First-principles data

crystal; space group; theory; remark; result; experimental value
2H-zinc sulfide; -; DFT-r2SCAN; -; "energy above the convex hull 0.0 meV per atom; cohesive energy 3.19 eV/atom; mass per unit volume 4.13 g/cc"; "density = 4.09 g/cm³ (wurtzite 2H, X-ray density); ZnS (phase not stated): cohesive energy = 615.51 kJ/mol (standard enthalpy of atomisation at 298 K)"
potassium sodium scandium bromide (K3Na3ScBr8); R-3m; r2SCAN+rVV10; -; "energy above the convex hull 41 meV per atom; cohesive energy 3.31 eV/atom; mass per unit volume 3.08 g/cc"; -
Co3(PO4)4; P21/c; r2SCAN+U; -; "energy above the convex hull 183 meV per atom; mass per unit volume 3.07 g/cc"; -
barium neptunium sulfide (Ba2NpS4); Pbam; r2SCAN+rVV10; -; "energy above the convex hull 26 meV per atom; cohesive energy 5.32 eV/atom; mass per unit volume 5.19 g/cc; ΔH_f (incl. SOC) -2.236 eV/atom"; -
BaYAu; P4/nmm; DFT-r2SCAN; -; "energy above the convex hull 60 meV per atom; cohesive energy 3.78 eV/atom; mass per unit volume 6.92 g/cc; ΔH_f (incl. SOC) -0.617 eV/atom"; -
C18H48GeSi4; R3; r2SCAN+rVV10; -; "energy above the convex hull 71 meV per atom; cohesive energy 4.05 eV/atom; mass per unit volume 1.19 g/cc"; -
calcium chromium fluoride (CaCrF5); C2/c; r2SCAN+U; -; "energy above the convex hull 7 meV per atom; mass per unit volume 3.14 g/cc"; -
Na2SnGeP2; P3m1; r2SCAN+rVV10; -; "energy above the convex hull 20 meV per atom; cohesive energy 3.17 eV/atom; mass per unit volume 3.57 g/cc; ΔH_f (incl. SOC) -0.357 eV/atom"; -
sodium lanthanum samarium sulfide (Na3La2SmS6); C2/m; r2SCAN+rVV10; 4f levels left out; "energy above the convex hull 2 meV per atom; mass per unit volume 3.89 g/cc"; -
cesium calcium copper chloride (Cs2CaCu2Cl6); C2/m; r2SCAN+rVV10; -; "energy above the convex hull 38 meV per atom; cohesive energy 3.67 eV/atom; mass per unit volume 3.47 g/cc"; -
CaThCl6; R-3; r2SCAN+rVV10; -; "energy above the convex hull 54 meV per atom; cohesive energy 4.67 eV/atom; mass per unit volume 3.44 g/cc; ΔH_f (incl. SOC) -2.617 eV/atom"; -
CsKTi2Br8; P-1; r2SCAN+U+rVV10; -; "energy above the convex hull 108 meV per atom; mass per unit volume 3.46 g/cc"; -